DFT results

With r2SCAN, we obtain for monoclinic Ba₅Sr₂Au₄ intermetallic (C2/m) a Fermi-level DOS projected onto Ba 5d orbitals (per eV per Ba atom) of 0.89, a Fermi-level DOS projected onto Sr 4d orbitals (per eV per Sr atom) of 0.62 and a Fermi-level DOS projected onto Au 5d orbitals (per eV per Au atom) of 0.033. Calculations on the (100) facet of tetragonal BaCaPt intermetallic (P4/nmm) (t_film = 9.4 Å) with r2SCAN yield an avg. NN distance rNN of 2.966 Å, a z_max − z_min of the slab's atomic positions of 7.656 Å and a minimum nearest-neighbour distance of 2.799 Å. With PBEsol, we obtain for a neutral missing W atom (8-fold site) in monoclinic Ta₃W₂Mo intermetallic (Pm) (vs. pure elements, 36 atoms/cell) a ΔEf of 4.2 eV. Calculations on a substitutional Ba impurity at the Rb site in monoclinic rubidium thallium iodide (Rb₃Tl₂I₅) (C2/m) (Wyckoff 4i, at 0.2 0 0.8 in direct coordinates) with r2SCAN+rVV10 with HSE06 band edges (remark: further charges may be stable) yield a number of unpaired electrons per defect of charge +1 of 0.00 and a number of unpaired electrons per defect of charge 0 of 1. With r2SCAN, we obtain for monoclinic PaO(AsO₄) (C2/c) a me* (DOS) of 32 m0, a NC (300 K) of 4.5e+21 cm⁻³, an energy offset of the second conduction band from the first of 0.00 eV, a valence-band hole effective mass of 2.3 m0, a mdh* of 8.3 m0 and an effective DOS Nv (T = 300 K) of 6e+20 cm⁻³. Calculations on orthorhombic copper chromium hafnium sulfide (CuCrHfS₄) (Imma) with r2SCAN yield an elastic stiffness constant C11 of 153 GPa, an elastic stiffness constant C12 of 53.0 GPa, an elastic stiffness constant C13 of 72.0 GPa, an elastic stiffness constant C22 of 166 GPa, an elastic stiffness constant C23 of 64.8 GPa and an elastic stiffness constant C33 of 132 GPa. Calculations on orthorhombic Y₆PdAu₅ intermetallic (Cmmm) with r2SCAN yield an Y 4d orbital occupancy per atom of 2.1, a band center ε_4d − EF of occupied Y states of -2.57 eV, a Pd 4d orbital occupancy per atom of 9.3, a band center ε_4d − EF of occupied Pd states of -3.17 eV, an Au 5d orbital occupancy per atom of 9.6 and a band center ε_5d − EF of occupied Au states of -5.08 eV. Calculations on amorphous Sn50In18Si18Ga14 oxide with r2SCAN+rVV10 (remark: a learned potential made the glass) yield an electronic dielectric constant of 3.79 and a static relative permittivity of 12.3. Calculations on MgCdZnSe3 (Imm2) with HSE06 yield a theoretical Eg^dir of 2.328 eV. With HSE06, we obtain for perovskite DyNiO₃ (Pnma) (remark: 4f moments left out) a max abs(m) in Ni atomic spheres of 1.10 μ_B. With r2SCAN, we obtain for monoclinic Ir₃GeB (P2₁/m) an elastic stiffness constant C11 of 520 GPa, an elastic stiffness constant C12 of 191 GPa, an elastic stiffness constant C13 of 181 GPa, an elastic stiffness constant C22 of 337 GPa, an elastic stiffness constant C23 of 252 GPa and an elastic stiffness constant C33 of 367 GPa. With r2SCAN+rVV10, we obtain for a film of NaCl(100) [Fm3̄m] on BeTe(110) [F4̄3m], fit 2 an ideal work of separation (W_sep) of 0.256 J m⁻², a minimum distance across the interface d_min of 2.16 Å and an interface dipole Δ of -1.74 eV. With r2SCAN+rVV10, we obtain for monoclinic Ag₂CdGeTe₂Se₂ (C2) a size of the Ge NMR quadrupolar coupling CQ of 0.972 MHz, a max. NQR freq. (Ge) of 0.162 MHz, a principal EFG component Vzz at the Te site of 45.9 ×10²¹ V/m², an asymmetry parameter η of the Te EFG tensor of 0.41, a principal EFG component Vzz at the Se site of 28.7 ×10²¹ V/m² and an asymmetry parameter η of the Se EFG tensor of 0.44. Calculations on monoclinic Sc₂Hf₄C₃S₃ (C2/c) with r2SCAN yield a theoretical band gap including spin-orbit coupling of 0.00 eV. Calculations on hexagonal strontium cobalt oxide (SrCo₆O₁₁) (P6₃/mmc) with r2SCAN+U shifted to the HSE06 gap yield a theoretical E_onset − Eg of 0.08 eV, an absorption threshold for vertical transitions at α = 10 μm⁻¹ of 1.86 eV, an absorption coefficient at 589 nm from direct transitions of 26 per μm and a limiting efficiency of a 0.5-micrometre-thick solar cell based on the direct absorption spectrum of 30.7 %. Calculations on orthorhombic Cu₂GeSe₃ (Imm2) (biaxial ε∥ = -1%, (010) plane) with r2SCAN yield an electronic DOS in a window of about ±0.2 eV centered on the Fermi energy of 0.113 states/eV per atom, a strain energy of 1.699 meV/atom and an average in-plane stress (σxx + σyy)/2 (tensile > 0) of -1.286 GPa. With r2SCAN, we obtain for C substituting for Al in CuAl2O4 (I41/amd) (1 in 8) an electronic DOS in a window of about ±0.4 eV centered on the Fermi energy of 0.171 states/eV per atom, a spin polarization around the Fermi energy of -99.09 %, a total spin magnetic moment of the cell of 3 μ_B and a highest spin magnetic moment among all atomic sites of 0.627 μ_B. Calculations on rhombohedral Al₄BSb₅ (R3m) with SevenNet-0 (machine-learned potential) (remark: without LO-TO splitting) yield a highest-frequency Γ mode without LO–TO splitting of 469 1/cm. With r2SCAN, we obtain for TiNiSi-type DyPdAl an elastic stiffness constant C44 of 63.0 GPa, an elastic stiffness constant C55 of 22.6 GPa and an elastic stiffness constant C66 of 31.4 GPa. With r2SCAN shifted to the HSE06 gap, we obtain for LiAgCl2 (I-42d) an absorption threshold for vertical transitions at α = 1 μm⁻¹ of 4.27 eV, a theoretical E_onset − Eg of 0.16 eV, an absorption threshold for vertical transitions at α = 10 μm⁻¹ of 5.93 eV, an absorption coefficient at 589 nm from direct transitions of 0.00 per μm and a limiting efficiency of a 0.5-micrometre-thick solar cell based on the direct absorption spectrum of 0.0 %. With PBEsol, we obtain for the (101̄1) facet of hexagonal Pd₂HfGa intermetallic (P6₃/mmc) a vacuum work function of 3.9 eV. With r2SCAN+U+rVV10 and HSE06, we obtain for monoclinic barium vanadium sulfide (Ba₂VS₄) (P2₁/m) an electronic part of the relative permittivity (εel) of 5.21, a phonon contribution to the static permittivity of 6.85, an index of refraction (n) of 2.28, a birefringence Δn of 0.123, a reflectance in the transparent region below the gap of 0.153 and an electronic contribution to the polarizability of 26.5 Å³ per formula unit. With M06-SX, we obtain for hexagonal Zr₃Ir₂AgAl₃ intermetallic (P6̄2m) a theoretical energy gap of 0.0 eV. Calculations on the (210) surface of ZnSb2O4 (P42/mbc) with r2SCAN yield a surface energy per unit area of 0.4 J m⁻².